formula	space group	method	result
RuCo2Ni3Al6	Pmm2	PBEsol	cell volume V (Z = 1) 142.3 Å³
Ir3Ni3Ge2Si2	Cm	PBEsol	cell volume V 276.6 Å³; number of atoms in the cell 20
Nb5Cr	Cmmm	PBEsol	cell volume V (12 atoms) 197.5 Å³; volume per atom 16.46 Å³
Na2PbSnCl6	R3	CHGNet 0.3.0 (machine-learned potential)	cell volume V (hexagonal axes, Z = 3) 864.7 Å³
ordered Ba0.875Ca0.125Pb2	Pm	PET-MAD-S 1.6 (machine-learned potential)	cell volume V 897.3 Å³; number of atoms in the cell 24
AlB2-type TaB2	-	PET-MAD-S 1.6 (machine-learned potential)	cell volume V 27.36 Å³; number of atoms in the cell 3
In3B2As5	Imm2	PBEsol	cell volume V (Z = 2) 426.6 Å³; volume per atom 21.33 Å³
Ti3V3Ge2B	P-62m	r2SCAN	cell volume V 125.3 Å³; number of atoms in the cell 9
NaInSTe	Cc	PBEsol	cell volume V (Z = 4) 498.8 Å³
Rb2MnF5	Cmc2_1	r2SCAN+U+rVV10	cell volume V (32 atoms) 588.8 Å³
Tl2HgGeS4	I-42m	r2SCAN	cell volume V (16 atoms) 406.7 Å³; volume per atom 25.42 Å³
YHfNi4	F-43m	r2SCAN	cell volume V (Z = 4) 341.4 Å³
La12GaSi5	Immm	r2SCAN	cell volume V 1083 Å³; number of atoms in the cell 36
Bi2SnO6	Pna2_1	r2SCAN	cell volume V 497.5 Å³; number of formula units Z 4
Ga2AlP3	P3m1	PBEsol	cell volume V 242.8 Å³; number of formula units Z 2
Pt4Fe4Ga	I4/mmm	MACE-MPA-0 (machine-learned potential)	cell volume V (Z = 2) 253.4 Å³